Computed values

| Crystal | Symmetry | Theory | r2SCAN volume at room temperature including vibrational effects [Å3/atom] |
|---|---|---|---|
| cadmium aluminate | R-3 | r²SCAN, at 300 K with vibrations | 13.45 |